Calculated properties

We ran MACE-MPA-0 (machine-learned potential) on Sc₂GaAlS₅O (space group Cm) and found that its unit-cell volume (Z = 2) is 374.9 Å³. When Hf2TaC2N (space group Imm2) is calculated with PET-MAD-S 1.6 (machine-learned potential), the unit cell volume is 141.2 Å³ and the number of atoms in the cell is 12. When Y₂Ir₄InSi₃ (yttrium iridium indium silicide) (space group P4̄m2) is calculated with r2SCAN meta-GGA, the unit cell volume (10 atoms) is 175.4 Å³. We ran r2SCAN meta-GGA on the Y-Ni-In compound Y₂Ni₂In (space group P4/mbm) and found that its volume of the unit cell (10 atoms) is 198.8 Å³ and its volume per atom is 19.88 Å³. We ran PBE+D3(BJ) on WHfS3Te (space group P3m1) and found that its cell volume (6 atoms) is 125.3 Å³ and its volume per atom is 20.89 Å³. When HfZr₃S₈ (hafnium zirconium sulfide) (space group P4̄m2) is calculated with PW91, the volume of the unit cell is 248.3 Å³ and the number of formula units Z is 1. When SmMoO₄F (space group P2₁/c) is calculated with r2SCAN meta-GGA, the unit cell volume is 412.4 Å³ and the number of formula units Z is 4. When Al₄Zr₂TiO₁₂ (aluminum zirconium titanium oxide) (space group R3̄) is calculated with HSE06 hybrid DFT, the volume of the conventional unit cell (hexagonal axes, Z = 3) is 569.3 Å³ and the volume per atom is 9.987 Å³. We ran DFT (PBEsol) on fcc Pd and found that its conventional cell volume is 58.08 Å³ and its number of atoms in the cell is 4. We ran r2SCAN+rVV10 on HfGeO4 (space group I41/a) and found that its unit cell volume is 246.2 Å³ and its number of atoms in the cell is 24. We ran PET-OMat-S (machine-learned potential) on MnNi₂Sb (manganese nickel antimonide) (space group P4₂/mmc) (remark: not the ground state) and found that its volume of the unit cell (16 atoms) is 230.2 Å³. We ran r2SCAN meta-GGA on AlAsSSe₃ (space group P1) and found that its volume of the conventional unit cell is 162.8 Å³, its number of formula units Z is 1 and its volume per atom is 27.13 Å³. We ran r2SCAN+rVV10 on MnNi₂N (manganese nickel nitride) (space group Pbcm) and found that its unit cell volume is 159.7 Å³ and its number of atoms in the cell is 16. We ran DFT (PBE) on the Lu-Ni-Sn compound LuNiSn (space group Pnma) and found that its volume of the unit cell is 235.7 Å³ and its number of formula units Z is 4. We ran HSE06 hybrid DFT on CrV₃P₄ (chromium vanadium phosphide) (space group Pm) and found that its cell volume (8 atoms) is 100.8 Å³ and its volume per atom is 12.60 Å³. We ran PBE+U on TiMn₄Fe₃O₁₂ (titanium manganese iron oxide) (space group Im3̄) and found that its conventional cell volume (Z = 2) is 411.2 Å³.